First-principles data

DFT (PBE) run on Ca2TiReO6 (Fm-3m) finished: conventional cell volume (Z = 4) = 480.3 Å³
DFT (PBEsol) run on Ba2SrH3O3Br3 (R3) finished: unit cell volume (hexagonal axes, 36 atoms) = 735.5 Å³
rVV10 run on trigonal NbSi4C3Ge2 (#156) finished: unit cell volume = 146.8 Å³, number of formula units Z = 1, volume per atom = 14.68 Å³
vdW-DF run on rhombohedral HfRb2I6 (#148) finished: unit cell volume (hexagonal axes, Z = 3) = 1262 Å³
r²SCAN+U+rVV10 run on brownmillerite-type Fe2Sr2O5 (#46) finished: unit cell volume (Z = 4) = 484.6 Å³
MACE-MPA-0 (machine-learned potential) run on rhombohedral TiBaO3 finished: cell volume (hexagonal axes) = 202.2 Å³, number of atoms in the cell = 15
DFT (PBEsol) run on tetragonal NiVBaSb2 (#119) finished: conventional cell volume = 240.3 Å³, number of formula units Z = 2
PET-OMat-S (machine-learned potential) run on BaZrInSi2 (Cmmm) finished: volume of the unit cell (20 atoms) = 495.4 Å³, volume per atom = 24.77 Å³
r2SCAN meta-GGA run on YZr4TiGe4 (P4/m) finished: conventional cell volume = 196.5 Å³, number of atoms in the cell = 10
DFT (PBE) run on tetragonal GaIn2P3 (#119) finished: cell volume V (12 atoms) = 294.6 Å³
r2SCAN meta-GGA run on trigonal ScLi3As2 (#164) finished: unit cell volume = 95.94 Å³, number of formula units Z = 1, volume per atom = 15.99 Å³
DFT (PBEsol) run on AlP (Pa-3) finished: unit cell volume = 298.3 Å³, number of formula units Z = 8, volume per atom = 18.64 Å³
DFT (PBEsol) run on rhombohedral HgPb3S2Se2 (#160) finished: volume of the unit cell (hexagonal axes) = 613.7 Å³, number of atoms in the cell = 24
DFT (PBE) run on δ-WN (#187) finished: volume of the conventional unit cell (Z = 1) = 20.67 Å³
HSE06 hybrid DFT run on monoclinic Mn15CuSe15Br (#8) finished: unit cell volume = 1649 Å³, number of atoms in the cell = 64
r2SCAN meta-GGA run on trigonal Ga2AlCo2 (#164) finished: volume of the conventional unit cell = 66.55 Å³, number of formula units Z = 1, volume per atom = 13.31 Å³
r2SCAN meta-GGA run on orthorhombic Zr3ON3Br (#63) finished: unit cell volume (32 atoms) = 491.5 Å³
r²SCAN+rVV10 run on stannite GaZn2CuSe4 (#121) finished: cell volume (Z = 2) = 351.4 Å³, volume per atom = 21.96 Å³
r²SCAN+rVV10 run on BaCa2PuCl8 (P2/m) finished: unit cell volume (Z = 1) = 362.0 Å³
r²SCAN+rVV10 run on monoclinic Hf2CsBr9 (#13) finished: unit cell volume (Z = 2) = 792.5 Å³
r²SCAN+SOC run on HfWZr2C4 (Pmmm) finished: cell volume V (Z = 1) = 96.63 Å³
MACE-MPA-0 (machine-learned potential) run on cubic SnSe (#216) finished: unit cell volume = 303.7 Å³, number of formula units Z = 4
r2SCAN meta-GGA run on orthorhombic AlRhTa (#62) finished: unit cell volume (Z = 4) = 186.0 Å³
PET-OMAD-S (machine-learned potential) run on orthorhombic Zn5Au2Y (#71) finished: unit cell volume (16 atoms) = 275.5 Å³
r2SCAN meta-GGA run on triclinic AlIn2AsSb2 (#1) finished: cell volume V = 184.9 Å³, number of atoms in the cell = 6
DFT (PBEsol) run on monoclinic ZnSiPSb (#9) finished: conventional cell volume (Z = 4) = 360.2 Å³
DFT (PBEsol) run on tetragonal AlTi2TaB (#123) finished: unit cell volume = 76.71 Å³, number of formula units Z = 1
HSE06 hybrid DFT run on Al2Ir (Pmmm) finished: volume of the conventional unit cell (6 atoms) = 84.78 Å³
DFT (PBEsol) run on tetragonal AlIr2W (#123) finished: cell volume (Z = 1) = 56.13 Å³, volume per atom = 14.03 Å³
r2SCAN meta-GGA run on orthorhombic Be2CoFe3 (#42) finished: unit cell volume (24 atoms) = 240.5 Å³, volume per atom = 10.02 Å³
r2SCAN meta-GGA run on cubic NiCdK2F6 (#225) finished: unit cell volume = 587.2 Å³, number of atoms in the cell = 40, volume per atom = 14.68 Å³
r²SCAN+D4 run on cubic WNa2O4 finished: unit-cell volume = 742.6 Å³, number of atoms in the cell = 56